DFT results

Calculations on TiIr3(100) (Pm-3m)/strontium selenide (100) (Fm-3m) with r2SCAN+rVV10 with HSE06 band edges (remark: this method failed a lab check: a barrier's change between two metals on one substrate) yield an electron barrier of 0.689 eV and a hole barrier of 2.25 eV.
With r2SCAN with HSE06 band edges, we obtain for Zr2Ni on top of CdZnTe2(110) (remark: this method failed its lab check) an electron barrier of 0.49 eV and a hole barrier of 0.99 eV.